Simulation summary

DFT (r2SCAN) run on NbNiRhZn intermetallic (I-4m2) finished: N_4d(EF) of Nb in states/(eV·Nb atom) = 0.72, N_3d(EF) of Ni in states/(eV·Ni atom) = 0.29, N_4d(EF) of Rh in states/(eV·Rh atom) = 0.20, N_3d(EF) of Zn in states/(eV·Zn atom) = 0.006
DFT (r2SCAN) run on cerium iron hydride Ce₂Fe₁₇H₃ (R-3m) finished: N_5d(EF) of Ce in states/(eV·Ce atom) = 0.36, N_4f(EF) of Ce in states/(eV·Ce atom) = 1.88, N_3d(EF) of Fe in states/(eV·Fe atom) = 0.45, N_1s(EF) of H in states/(eV·H atom) = 0.057
DFT (r2SCAN) run on TiNi₇Sb₂As₂ (I4/mmm) finished: N_3d(EF) of Ti in states/(eV·Ti atom) = 0.16, N_3d(EF) of Ni in states/(eV·Ni atom) = 0.35, N_5s(EF) of Sb in states/(eV·Sb atom) = 0.077, N_5p(EF) of Sb in states/(eV·Sb atom) = 0.32, N_4s(EF) of As in states/(eV·As atom) = 0.012, N_4p(EF) of As in states/(eV·As atom) = 0.44
DFT (r2SCAN) run on Sr3Hg2 (P4/mbm) finished: N_4d(EF) of Sr in states/(eV·Sr atom) = 0.85, N_5d(EF) of Hg in states/(eV·Hg atom) = 0.011